First-principles data

We ran r2SCAN+rVV10 on monoclinic C10H18 in P21/c and found that its formation energy is -0.1 eV atom⁻¹. We ran r2SCAN+U on orthorhombic manganese uranate in Imma and found that its formation energy is -2.9 eV atom⁻¹. We ran SevenNet-l3i5 (machine-learned potential) on cubic Ba3InO in Pm-3m and found that its formation energy is -1.3 eV atom⁻¹. When LaGa2Al in C2/m is calculated with r2SCAN meta-GGA, the formation energy is -0.7 eV atom⁻¹. We ran DFT-LDA on NbSn3Se6Te2 in P3m1 (remark: doubtful: it includes the strain energy of another functional's geometry) and found that its formation energy is -0.2 eV atom⁻¹. When tetragonal NaGaSe2 in I-42d is calculated with GGA-PBEsol, the formation energy is -0.8 eV atom⁻¹. We ran GGA-PBEsol on tetragonal W3Cr5 in P4/mmm and found that its formation energy is 0.1 eV atom⁻¹. We ran r2SCAN meta-GGA on cubic La2CoRuAl6 in Fm-3m and found that its formation energy is -0.5 eV atom⁻¹. When cubic Li15Au4 in I-43d is calculated with r2SCAN meta-GGA, the formation energy is -0.3 eV atom⁻¹. We ran DFT-LDA on rhombohedral Ru2Sb3 in R-3c (remark: doubtful: it includes the strain energy of another functional's geometry) and found that its formation energy is -0.1 eV atom⁻¹. We ran SCAN on half-Heusler TaPtGa and found that its formation energy is -0.9 eV atom⁻¹. When trigonal CoPdTeO6 in P-31c is calculated with r2SCAN+U, the formation energy is -1.0 eV atom⁻¹. We ran r2SCAN meta-GGA on orthorhombic KLu2F7 in Cmmm and found that its formation energy is -4.1 eV atom⁻¹. We ran r2SCAN meta-GGA on monoclinic BaCoTe3 in P21/c and found that its formation energy is -0.8 eV atom⁻¹. When Tl2Ti3O7 in P21/m is calculated with r2SCAN meta-GGA, the formation energy is -2.7 eV atom⁻¹. We ran GGA-PBEsol on orthorhombic FePd2Ge3 in Pnma and found that its formation energy is -0.4 eV atom⁻¹. We ran r2SCAN+rVV10 on Y4S3 in R-3m and found that its formation energy is -2.0 eV atom⁻¹. We ran r2SCAN+rVV10 on MnSb2Se5 in P-1 and found that its formation energy is -0.4 eV atom⁻¹. When monoclinic Rb2K3InI6 in C2/m is calculated with r2SCAN+rVV10, the formation energy is -1.5 eV atom⁻¹. When orthorhombic NiCu3 in Pnma is calculated with r2SCAN meta-GGA, the formation energy is 0.0 eV atom⁻¹. We ran optB86b-vdW on rhombohedral Bi3S4 in R-3m and found that its formation energy is -0.3 eV atom⁻¹. We ran r2SCAN+rVV10 on monoclinic Tl5Cd2Cl12 in C2/m and found that its formation energy is -1.2 eV atom⁻¹. When hexagonal YIr3Si2 in P6/mmm is calculated with r2SCAN meta-GGA, the formation energy is -1.0 eV atom⁻¹. When monoclinic C8H12N6O4 in P21/c is calculated with r2SCAN+rVV10, the formation energy is -0.3 eV atom⁻¹.